orthorhombic Fr$_3$H$_2$F [Immm, #71]
functional: HSE06
calculated band gap: 3.36 eV

monoclinic Cu$_2$SiTe$_3$ [Cc, #9], F at the Te position, 4a site at x = 0.38, y = 0.08, z = 0.13, growth conditions giving the lowest defect formation energy
functional: r²SCAN+rVV10 with HSE06 band edges
formation energy with Fermi level at valence band top (charge -1): 2.56 eV

orthorhombic HoPS [Pnma, #62]
functional: r²SCAN
strongest infrared line: 238 cm-1
strongest infrared line's intensity: 287 km/mol
total infrared intensity: 968 km/mol
highest polar longitudinal frequency: 395 cm-1

hexagonal La$_3$MgAlS$_7$ [P6$_3$, #173]
functional: r²SCAN with spin–orbit coupling
valence split off energy: 0.13 eV
valence spin splitting: 3 meV
valence spin splitting coefficient α: 0.10 eV Å
conduction spin splitting: 0.00 meV

tetragonal Cs$_2$UO$_4$ [I4/mmm, #139], p-type carriers
functional: r²SCAN with spin–orbit coupling
Seebeck coefficient at 600 K (doping 1e+18 per cm³): 646 μV/K
Seebeck coefficient at 600 K (doping 1e+19 per cm³): 448 μV/K
Seebeck coefficient at 600 K (doping 1e+20 per cm³): 257 μV/K
Seebeck coefficient at 600 K (doping 1e+21 per cm³): 111 μV/K

Ta4Ni2N [Fd-3m], neutral Ni vacancy, Ni-rich
functional: r²SCAN
unrelaxed formation energy: 2.32 eV
change of net moment: 0.0 μB

tetragonal Hf$_3$RhCo$_2$ [P4/mmm, #123], neutral Co-on-Hf antisite (8-fold site), relative to the pure elements, supercell of 24 atoms
functional: TM
remark: doubtful: it includes the strain energy of another functional's geometry
defect formation energy: 1.96 eV

RbSrF3 [P4/mbm]
functional: r²SCAN
mean Bader charge (Rb): 0.91 e
mean Bader charge (Sr): 1.70 e
mean Bader charge (F): -0.87 e

tetragonal CsKH$_2$Cl$_4$ [I422, #97], in the CsKH$_2$Br$_4$ lattice
functional: HSE06+BSE
binding energy of the lowest direct exciton: 1.248 eV
energy of the lowest bright exciton: 4.970 eV
refractive index at 589 nm with excitons: 1.684

tetragonal MgCu$_2$Al$_3$ [P4/mmm, #123]
functional: LDA
energy of formation: -0.13 eV/atom

Nd4Zr3O12 [P-1]
functional: r²SCAN
remark: 4f levels left out
energy above hull: 13 meV/atom
density: 6.31 g/cm³

tetragonal KTl$_2$NpF$_8$ [I$\bar{4}$m2, #119]
functional: r²SCAN
site moments (Np): 1.84 μB

monoclinic FeCr$_2$S$_4$(100) surface [C2/m, #12], half a plane of Fe termination above 2 S
functional: r²SCAN
moment within spheres of topmost atoms (Fe): 3.08 μB
moment within spheres of topmost atoms (Cr): 2.66 μB

Pt3Al [Pm-3m], (311) surface, 3.5 Å film
functional: HISS
remark: doubtful
density of states within about 0.2 eV of the Fermi level: 0.618 states/eV per atom

BiFeO3 [C2/c]
functional: r²SCAN+U
vibrational free energy (50 K): 55 meV/atom
vibrational free energy (100 K): 52 meV/atom
vibrational free energy (200 K): 40 meV/atom
vibrational free energy (298 K): 19 meV/atom
vibrational free energy (600 K): -82 meV/atom
vibrational free energy (1000 K): -273 meV/atom

hexagonal Mn$_4$GaSiC$_2$ [P$\bar{6}$m2, #187]
functional: r²SCAN
net moment: 0.00 μB/atom

Th3P4-type Zr$_3$N$_4$
functional: r²SCAN
mean electron mass: 0.43 m_e

SrNi2P2 [I4/mmm], +2.4% biaxial strain in the (110) plane
functional: HSE06
volume: 17.1 Å³/atom

K3MgTi7O16 [P1]
functional: r²SCAN+U
net moment: 0.04 μB/atom

cubic TiRh$_3$ [Pm$\bar{3}$m, #221], Mo at the Ti position, 1-in-8 replacement
functional: optPBE-vdW
density of states within about 0.4 eV of the Fermi level: 0.863 states/eV per atom

Ba2Sr2As2O [I4/mmm]
functional: r²SCAN+rVV10
nearest neighbours (Sr–O): 2.45 Å
nearest neighbours (Ba–O): 2.93 Å
nearest neighbours (Sr–As): 3.32 Å

AgCd2GaS4 [Pmn21]
functional: optB88-vdW
calculated band gap: 0.94 eV
experiment: optical gap 2.15 eV (orthorhombic, 300 K)

cubic SnS$_2$ [Fd$\bar{3}$m, #227], F at the S position
functional: r²SCAN with HSE06 band edges
remark: further charges may be stable
unpaired electrons (charge +1): 0.00
unpaired electrons (charge 0): 1

CaLu2O4 [Fd-3m]
functional: r²SCAN
strongest infrared line: 279 cm-1
strongest infrared line's intensity: 3307 km/mol
total infrared intensity: 4996 km/mol
highest polar longitudinal frequency: 578 cm-1

orthorhombic CoPt [Pmma, #51]
functional: r²SCAN
log moment slope with log volume: 0.24
hydrostatic bulk modulus: 228 GPa

tetragonal Ba$_4$Hf$_3$O$_{10}$ [I4/mmm, #139], under 2 GPa pressure
functional: r²SCAN
change in volume: -1.332 %

tetragonal NbGa$_3$ [I4/mmm, #139], uniaxial strain ∥ [001]: +1.6%, transverse dimensions constant
functional: r²SCAN
lowest optical phonon at the zone centre (negative if imaginary): 77.74 cm⁻¹

monoclinic Cu$_5$(SeO$_3$)$_4$Cl$_2$ [P2$_1$/c, #14]
functional: r²SCAN+U
Neel temperature: 43 K
mean field temperature: 84 K
Curie Weiss temperature: -44 K
magnon bandwidth: 59 meV
fastest magnon speed: 11 km/s
slowest magnon speed: 3.8 km/s

orthorhombic Ca$_3$Pt$_3$Ga$_8$ [Immm, #71]
functional: r²SCAN
reflectance (450 nm): 55 %
reflectance (550 nm): 57 %
reflectance (633 nm): 56 %
reflectance (650 nm): 56 %

monoclinic C$_{12}$H$_{12}$Cl$_6$Cu$_2$Zr [P2$_1$/m, #11]
functional: r²SCAN+rVV10
calculated least direct gap: 2.16 eV

Li3SrMnN3 [R-3], at 300 K
functional: r²SCAN
lattice thermal conductivity (a): 5.0 W/(m K)
lattice thermal conductivity (b): 5.0 W/(m K)
lattice thermal conductivity (c): 3.9 W/(m K)

LaFe2Sn2 [I4/mmm]
functional: r²SCAN
net moment: 1.13 μB/atom